| compound | symmetry | system | theory | remark | result |
|---|---|---|---|---|---|
| GaKSe$_{2}$ | I4/mcm, tetragonal | (211)-oriented surface | r2SCAN+rVV10 | - | surface energy 0.41 J/m2 |
| monoclinic Ta$_{2}$O$_{5}$(100)/orthorhombic GdAlO$_{3}$(001) interface | - | - | r2SCAN+rVV10 | - | work of separation 1.31 J/m²; shortest distance across 1.99 Å; interface dipole 0.91 eV |
| AlY$_{3}$Ge$_{2}$ | Pnma, orthorhombic | - | r2SCAN | - | field gradient Vzz (Al) -1.52 ×10²¹ V/m²; field gradient's asymmetry (Al) 0.32; quadrupole coupling size (Al) 5.39 MHz; highest NQR line (Al) 1.59 MHz |
| Ba3Ti2VO9 | C2/m | - | r2SCAN+U | - | bulk modulus 155 GPa |
| Ru$_{3}$NiSb$_{12}$ | R$\bar{3}$, rhombohedral | - | r2SCAN+rVV10 | - | states at the Fermi level per eV per atom of its element (Ni 3d) 0.12; states at the Fermi level per eV per atom of its element (Ru 4d) 1.00; states at the Fermi level per eV per atom of its element (Sb 5s) 0.017; states at the Fermi level per eV per atom of its element (Sb 5p) 0.55 |
| C$_{30}$H$_{28}$N$_{6}$NiO$_{4}$S$_{2}$ | P$\bar{1}$, triclinic | - | r2SCAN+rVV10 | - | energy above hull 245 meV/atom; cohesive energy 4.99 eV/atom; density 1.62 g/cm³ |
| Co$_{12}$NbTa$_{3}$ | Im$\bar{3}$m, cubic | - | PBEsol | - | volume 11.5 Å³/atom |
| InRh$_{2}$Fe | R$\bar{3}$m, rhombohedral | -1% equibiaxial strain in (0001) | PBEsol | not the ground state | density of states within about 0.4 eV of the Fermi level 0.919 states/eV per atom; highest zone-centre vibration of the computed cell 226.3 cm⁻¹; largest spin moment on one atom 3.290 μB; energy relative to the unstrained cell 3.149 meV/atom; mean in-plane stress, positive in tension -3.390 GPa |
| CaAgGa2Al2 | P-3m1 | - | r2SCAN | - | formation energy -0.22 eV/atom |
| Na5TlS4 | P21/m | - | r2SCAN | - | electrons per atom (filled shells, Tl 6s) 1.2; band centre from the valence band top (filled shells, Tl 6s) -6.07 eV; electrons per atom (filled shells, Tl 6p) 1.6; electrons per atom (filled shells, S 3p) 5.1; band centre from the valence band top (filled shells, S 3p) -1.14 eV |
| CeTl$_{2}$Se$_{2}$Cl$_{2}$ | I4/mmm, tetragonal | - | r2SCAN+rVV10 shifted to the HSE06 gap | - | refractive index at 589 nm (across c) 2.61; refractive index at 589 nm (along c) 2.71 |
| R-3m Ge4As2Te7(0001) on Fm-3m PbTe(111) | - | - | r2SCAN+rVV10 | - | work of separation 0.28 J/m²; shortest distance across 3.27 Å; interface dipole 0.05 eV |
| MnFe$_{7}$P$_{8}$O$_{32}$ | Pm, monoclinic | - | r2SCAN+U | - | effective density of valence states at 300 K 4e+20 per cm³; distance to the next valence band of its spin 0.19 eV; distance to the valence top of the other spin 0.14 eV |
| film of tetragonal InGaP$_{2}$(100) [zincblende (110)] on hexagonal AgCoO$_{2}$(10$\bar{1}$0) | - | - | r2SCAN+rVV10 with HSE06 band edges | - | valence offset (film less substrate) 0.86 eV; conduction offset (film less substrate) -0.15 eV |
| Sc$_{6}$SiTe$_{5}$ | C2/m, monoclinic | - | r2SCAN | - | field gradient Vzz (Si) 0.16 ×10²¹ V/m²; field gradient's asymmetry (Si) 0.75 |
| padmaite (BiPdSe) | - | (001)-oriented surface, slab thickness = 12.8 Å | r2SCAN | - | mean distance to the nearest neighbour 2.641 Å; distance between the film's outermost nuclei 11.33 Å; shortest distance between two atoms 2.571 Å |
| IrCa$_{3}$N$_{3}$ | Cmcm, orthorhombic | - | r2SCAN | - | bulk modulus 98 GPa |
| SnGe$_{4}$Se$_{4}$Te | R3m, rhombohedral | (0001) biaxial strain, ε$_{∥}$ = +1.5%, ε$_{⊥}$ = 0 | r2SCAN | - | lowest optical phonon at the zone centre (negative if imaginary) 30.45 cm⁻¹ |
| Al$_{6}$Ga$_{5}$La$_{3}$ | Pmmn, orthorhombic | - | r2SCAN | - | nearest neighbours (Ga–Al) 2.58 Å; nearest neighbours (Al–Al) 2.66 Å; nearest neighbours (La–Ga) 3.20 Å |
| amorphous Ge32Ga9Se59 | - | - | HSE06 | a learned potential made the glass | theoretical gap without tail states 2.114 eV |
| BiPt$_{4}$La | F$\bar{4}$3m, cubic | - | r2SCAN | - | states at the Fermi level 0.39 per eV per atom |
| Pt$_{6}$NiCo$_{5}$ | Immm, orthorhombic | - | r2SCAN | - | formation energy -0.14 eV/atom |
| IrTe$_{7}$Cl$_{7}$ | P$\bar{1}$, triclinic | - | r2SCAN+rVV10 | - | energy above hull 0.0 meV/atom; cohesive energy 2.87 eV/atom; density 5.18 g/cm³; formation energy with spin-orbit coupling -0.569 eV/atom |
| TiNaO$_{2}$ | C2/m, monoclinic | - | r2SCAN+U shifted to the HSE06 gap | - | refractive index at long wavelengths 1.99; electronic permittivity 3.95; refractive index at 589 nm 2.11; birefringence at long wavelengths 0.207; birefringence at 589 nm 0.376; onset of direct absorption at 1 per μm 2.44 eV |